{"formula": "NbGe2(0001) on top of PdCu3(111)", "xc": "r2SCAN+rVV10", "work of separation [J/m²]": 3.45, "shortest distance across [Å]": 2.45, "contact potential [eV]": -0.614}
{"formula": "SrSc2O4", "sg": "Cmcm", "xc": "HSE06+BSE", "binding energy of the lowest direct exciton [eV]": 0.549, "refractive index at 589 nm with excitons": 2.052}
{"formula": "Ta5Ti16LiC14O9", "sg": "#1", "xc": "DFT-r2SCAN", "elongation of the equilibrium shape": 1, "flatness of the equilibrium shape": 1.63, "share of the equilibrium shape on its main form of face [%]": 26, "mean surface energy of the equilibrium shape [J/m²]": 1.45, "formation energy of a 5 nm particle [eV per atom]": -1.549, "sphericity of the equilibrium shape": 0.81}
{"formula": "Lu3CoNi2", "sg": "P4/mmm", "xc": "DFT-HSE06", "remark": "doubtful", "volume [Å³ per atom]": 18.7}
{"formula": "Li2OHAt", "sg": "#62", "xc": "DFT-r2SCAN", "calculated least direct gap [eV]": 3.97, "calculated band gap with spin-orbit coupling [eV]": 3.18, "calculated least direct gap with spin-orbit coupling [eV]": 3.18}
{"formula": "U4Os7Ge6", "sg": "Im-3m", "xc": "DFT-r2SCAN", "formation energy [eV per atom]": -0.43}
{"formula": "SnInO3", "sg": "#162", "case": "ε_biax = -1.6% in the (0001) plane", "xc": "PET-OMat-S (machine-learned potential)", "volume [Å³ per atom]": 17.5}
{"formula": "Ca2Au3InAl4", "sg": "P-4m2", "case": "neutral In-on-Au antisite (5-fold site), 30-atom cell", "xc": "DFT-PBEsol", "density of states within about 0.4 eV of the Fermi level [states/eV per atom]": 0.402}
{"formula": "Bi2(SeO3)3", "sg": "P21/c", "case": "(100) surface, ending in O over Se, from the bulk band edges", "xc": "DFT-HSE06", "surface electron affinity [eV]": 2.61}
{"formula": "MoPd8", "sg": "I4/mmm", "case": "-0.75% biaxial strain in the (001) plane", "xc": "GFN1-xTB (tight binding)", "energy relative to the unstrained cell [meV/atom]": 0.655, "mean in-plane stress, positive in tension [GPa]": -0.985}
{"formula": "Co3CuAl4", "sg": "P4/mmm", "xc": "OFR2", "density of states within about 0.2 eV of the Fermi level [states/eV per atom]": 0.379}
{"formula": "RhNi4Sc", "sg": "#216", "xc": "DFT-r2SCAN", "magnetic moment [μB per atom]": 0.44}
{"formula": "MgPb5O6", "sg": "P4mm", "case": "at 3 GPa", "xc": "r2SCAN+rVV10", "electron effective mass [electron masses]": 0.32}
{"formula": "Hf5Rb4O12", "sg": "#164", "xc": "DFT-HSE06", "calculated least direct gap [eV]": 5.22, "calculated band gap with spin-orbit coupling [eV]": 5.21, "calculated least direct gap with spin-orbit coupling [eV]": 5.21}
{"formula": "TiZrB4", "sg": "#191", "xc": "DFT-r2SCAN", "mean interband ε2 from 800 to 2500 nm": 34}
{"formula": "La2MnFeO6", "sg": "C2/m", "xc": "r2SCAN+U", "mean Bader basin volume (La) [Å³]": 17.7, "mean Bader basin volume (Mn) [Å³]": 7.6, "mean Bader basin volume (Fe) [Å³]": 7.2, "mean Bader basin volume (O) [Å³]": 12.0}